Within r²SCAN, monoclinic Ba2F8Sn [C2/m, no. 12] (remark: has imaginary modes) is found to have a most negative vibrational frequency of the lattice of -20 1/cm, a highest lattice vibrational frequency of 635 1/cm and a frequency of the uppermost LO branch as q → 0 of 635 1/cm. Within r²SCAN, ZrNi2Zn3 [Imm2] is found to have an incompressibility of 147 GPa.